When FeF3 (R32) is calculated with r2SCAN+U, the unit-cell volume (hexagonal axes, 48 atoms) is 596.6 Å³ and the volume per atom is 12.43 Å³.

When Cs2PdTeO5 (C2/m) is calculated with r²SCAN, the unit-cell volume is 654.1 Å³ and the number of atoms in the cell is 36.

When Ga2FeAsS3 (Cm) is calculated with GGA-PBEsol (remark: not the ground state), the unit-cell volume is 303.3 Å³, the number of formula units Z is 2 and the volume per atom is 21.66 Å³.

We ran r²SCAN on Ti2Ge (I4/mmm) and found that its unit-cell volume (6 atoms) is 95.20 Å³.

We ran r²SCAN on HfPt2Cu (P4/mmm) and found that its unit-cell volume (Z = 1) is 63.08 Å³.

We ran r²SCAN on AcY2Tl3Te6 (C2/m) and found that its unit-cell volume (24 atoms) is 885.7 Å³ and its volume per atom is 36.90 Å³.

We ran r²SCAN on GeS2 (Pna21) and found that its unit-cell volume (Z = 4) is 287.6 Å³ and its volume per atom is 23.97 Å³.

We ran MACE-MPA-0 (machine-learned potential) on PtNi2CuAl4 (P4mm) and found that its unit-cell volume is 103.0 Å³ and its number of atoms in the cell is 8.

When TbLu (P-6m2) is calculated with r²SCAN, the unit-cell volume is 62.64 Å³, the number of atoms in the cell is 2 and the volume per atom is 31.32 Å³.

When Ba2PtNiO6 (Fm-3m) is calculated with GGA-PBEsol, the unit-cell volume (Z = 4) is 509.3 Å³.

We ran r²SCAN on Sr2TiRuO6 (I4/m) and found that its unit-cell volume (Z = 2) is 241.0 Å³.

When Zr3Ru (Immm) is calculated with optB88-vdW, the unit-cell volume is 159.4 Å³, the number of formula units Z is 2 and the volume per atom is 19.93 Å³.